Simulation summary

According to PBEsol, ZrIrCu [Cmcm] has a minimum optical phonon frequency ω_min at the Γ point (imaginary modes negative) of 93.36 cm^-1. According to r²SCAN, BaSrPd2In4 [Amm2, no. 38] has an ε_2 at 3 eV excluding the intraband (Drude) term of 11 and an ε_2 at 5 eV excluding the intraband (Drude) term of 4.2. According to r²SCAN, Ca2RhAg [P4/mmm, no. 123] has a ⟨q_Bader⟩(Ca) of 1.29 e, a ⟨q_Bader⟩(Rh) of -1.58 e and a ⟨q_Bader⟩(Ag) of -0.99 e. At the r²SCAN level, V5Cr4Zn [P4/mmm] shows an E_form of 0.0 eV/atom. According to r²SCAN, Nd2Ta2O7Cl2 [C2/m, no. 12] (evaluated at temperature T = 600 K) has a median v_g of heat-carrying phonons along the κ_max direction of 2.5 km s⁻¹ and a median relaxation time τ of the heat carriers in the direction of maximum thermal conductivity of 3.0 ps. At the r²SCAN level, Y2Pd3Ag2 [C2/m] shows a bare intraband plasma frequency ħω_p of 4.45 eV, a lowest of the three principal unscreened plasma energies of 3.93 eV, a lowest plasmon frequency of 9.22 eV, a Q_LSP (−ε′/ε″) at 633 nm of 0.35, a percentage of solar radiation absorbed by an opaque slab of 40 % and a T_vis of a 10 nm film of 36 %. According to r²SCAN, Ge(SeO3)2 [P21/c, no. 14] (evaluated at temperature T = 300 K) has a phonon thermal conductivity of 10 W/mK, a lattice thermal conductivity κ_l in the absence of isotopic disorder of 10 W/mK, a lattice thermal conductivity of a polycrystal with 100 nm grains of 6.0 W/mK, a lattice heat diffusivity of 4.8 mm²/s, a constant-volume volumetric heat capacity ρc_v of 2.11 MJ/(m³ K) and an anharmonic phonon linewidth as a percentage of phonon frequency (weighted by heat capacity) of 1.3. According to r2SCAN+rVV10, the NiSc7Br12 (11-20) surface [R-3, no. 148] (outermost layer Br, subsurface Br, Br and Sc) has a calculated E_g(surface) of 0.28 eV. According to r²SCAN, CuNiAlBr6 [R3, no. 146] has a calculated density of 4.51 g cm⁻³, a signed distance to the hull of all other phases (positive above) of 50 meV per atom and a cohesive energy (E_coh) of 3.08 eV/atom. According to r2SCAN+U, Ni2Fe3Sb(PO4)6 [R3] has a hull distance of 22 meV per atom, a calculated density of 3.73 g cm⁻³ and an energy of formation including the spin-orbit interaction of -2.114 eV/atom. According to r²SCAN, Ba2ZnSn7 [P-4m2] has a bare intraband plasma frequency ħω_p of 4.66 eV, a lowest of the three principal unscreened plasma energies of 1.20 eV, a lowest plasmon frequency of 11.07 eV, a Q_LSP (−ε′/ε″) at 633 nm of 0.15, a percentage of solar radiation absorbed by an opaque slab of 36 % and a T_vis of a 10 nm film of 22 %. According to r2SCAN+D3(BJ), a 2D sheet of VSCl [C2/m, no. 12] (number of layers: 2) has an energy of cleavage of -0.9 J/m2. At the WC level, HfPdZn2 [F-43m, no. 216] shows a minimum optical phonon frequency ω_min at the Γ point (imaginary modes negative) of 143.2 cm^-1. According to r²SCAN, Mg2Si5N8 [Cc, no. 9] has a square root of the a-axis mean-square displacement of N at 298 K of 0.068 Å, a root mean square displacement (RMSD) of N along the crystallographic b axis at 298 K of 0.066 Å and a square root of the c-axis mean-square displacement (MSD) of N at 298 K of 0.065 Å. At the PET-MAD-S 1.6 (machine-learned potential) level, CaPdLiZn [R3m, no. 160] shows a minimum optical phonon frequency ω_min at the Γ point (imaginary modes negative) of 87.18 cm^-1. At the r²SCAN level, the (01-12) surface of Mn2Fe2Co [R3m] shows an E_surf of 2.1 J/m2. According to r²SCAN, Sr4MgSi2N6 [Fddd, no. 70] has an elastic tensor component C11 of 251 GPa, an elastic tensor component C12 of 33.2 GPa, an elastic tensor component C13 of 35.0 GPa, an elastic tensor component C22 of 160 GPa, an elastic tensor component C23 of 60.7 GPa and an elastic tensor component C33 of 182 GPa. According to r²SCAN, Ir5In2Sn5 [I4mm] has a G-modulus of 64.2 GPa, a modulus of elasticity of 169 GPa, a ν of 0.32, a calculated density of 12.4 g cm⁻³, an inverse volume compressibility of 154 GPa and a universal anisotropy index (5G_V/G_R + K_V/K_R − 6) of 0.26. At the PBEsol+DMFT level, a Fe dopant on a Te site in TeO2 (tellurium dioxide) [C2/c, no. 15] (site fraction 1/8) shows a largest lasting magnetic moment of any d shell in the paramagnetic regime of 3.849 μB and a largest instantaneous d-electron local moment of 3.963 μB. According to r²SCAN, PbTiO3 (lead titanium oxide) [R-3, no. 148] has an EFG V_zz (Pb) of -26.7 ×10²¹ V/m², a Pb-site field-gradient asymmetry parameter of 0.00, an EFG V_zz (Ti) of 0.80 ×10²¹ V/m², a Ti-site field-gradient asymmetry parameter of 0.00, a magnitude of the Ti quadrupole coupling constant of 4.79 MHz and a highest NQR transition frequency for Ti of 1.03 MHz. At the r2SCAN+rVV10 level, Ag3BiCl7 [Cm, no. 8] shows an electron DOS effective mass of 14 m_e, a 300 K effective density of conduction-band states N_C of 1.3e+21 per cm³, a separation between the lowest conduction band and the next one of the same spin of 2.72 eV, a valence-band hole effective mass of 26 m_e, a valence-band density-of-states effective mass of 14 m_e and a N_V (300 K) of 1.3e+21 per cm³. According to r2SCAN+rVV10, Pm-3m ErMg(110) on Pnma Cr3C2(001) has an ideal work of separation (W_sep) of 3.40 J/m2, a minimum interfacial distance of 2.45 Å and a work function difference (film minus the substrate) of -0.98 eV. At the r²SCAN level, Y2CoRhGa [Imm2, no. 44] shows an EFG V_zz (Rh) of -9.40 ×10²¹ V/m², a Rh-site field-gradient asymmetry parameter of 0.91, an EFG V_zz (Ga) of -7.45 ×10²¹ V/m², a Ga-site field-gradient asymmetry parameter of 0.92, a magnitude of the Ga quadrupole coupling constant of 30.8 MHz and a highest NQR transition frequency for Ga of 17.4 MHz. At the r2SCAN+rVV10 level, RbLiSnS2 [C2/m, no. 12] shows a ⟨V_Bader⟩(Rb) of 29.2 Å^3, a ⟨V_Bader⟩(Li) of 3.3 Å^3, a ⟨V_Bader⟩(Sn) of 29.1 Å^3 and a ⟨V_Bader⟩(S) of 36.1 Å^3. At the r2SCAN+rVV10 level, TlYSeS [P-6m2] shows a calculated smallest valence-to-conduction band separation at the same k-point of 2.68 eV and a calculated band gap including spin-orbit coupling of 1.21 eV. At the r2SCAN+rVV10 level, BaCaLuSn2Se [Pmmn] shows a B_0 of 51 GPa. According to r2SCAN with spin–orbit coupling, HgCd3Se4 [P-43m, no. 215] (remark: The undoped crystal's own electrons and holes change the coefficient by 10 μV/K or more up to 10¹⁸ per cm³ at 600 K and up to 10¹⁹ at 900 K, and the second set's often at heavier doping and lower temperature too. Those values, of which some even have their sign reversed, hang on the gap, and on giving electrons and holes the same relaxation time. r2SCAN usually makes a gap too narrow. HSE06 gives these bands a gap of 0.94 eV) has an intrinsic Seebeck coefficient at room temperature with DOS scattering of -800 μV/K, an intrinsic Seebeck coefficient at 600 K with DOS scattering of -381 μV/K and an intrinsic Seebeck coefficient at 900 K with DOS scattering of -243 μV/K. At the r²SCAN level, Ca2AuAl [P21/m, no. 11] shows an unscreened plasma frequency of 3.90 eV, a square root of the mean-square Fermi velocity of 4.77 ×10⁵ m/s, a figure of merit ρ_0λ of 17.5 ×10⁻¹⁶ Ω m², a smallest intraband plasma frequency of 2.28 eV, a maximum plasma frequency of 5.68 eV and a product of resistivity and electron mean free path along the most favourable axis of 9.12 ×10⁻¹⁶ Ω m². At the r²SCAN level, a neutral Fe-site vacancy in FeNi3 [Pmmn, no. 59] (Fe-rich conditions) shows a formation energy of the unrelaxed defect of 2.34 eV and a ΔM_net of -3 μB. According to PBEsol+D3(BJ), a neutral Sn-site vacancy in AgGa6Sn [P4/mmm, no. 123] (32 atoms per supercell, pure elements as reference) (remark: doubtful: it includes the strain energy of another functional's geometry) has a defect formation energy of 1.4 eV. According to r2SCAN with HSE06 band edges, an O interstitial in Mg4ZnO5 [C2/m, no. 12] (in the growth environment that most promotes this defect) has a defect formation energy of the 0 charge state for E_F at the valence band edge of 3.58 eV, a defect formation energy of the -1 charge state for E_F at the valence band edge of 7.94 eV and a defect formation energy of the -2 charge state for E_F at the valence band edge of 12.12 eV. According to r2SCAN+rVV10, monolayer HfSe2 on Zn(0001) has a work of adhesion W_adh for rigid separation of 0.527 J/m2, an out-of-plane spacing between the 2D layer and the electrode of 3.03 Å, a work function Φ of the contact of 4.23 eV and a sheet-induced vacuum level shift of 0.657 eV.